With DFT (r2SCAN), we obtain for V6Mn5Ga in Immm an average atomic basin volume of vanadium from Bader analysis of 11.8 Å³, an average atomic basin volume of manganese from Bader analysis of 15.1 Å³ and an average atomic basin volume of gallium from Bader analysis of 17.0 Å³.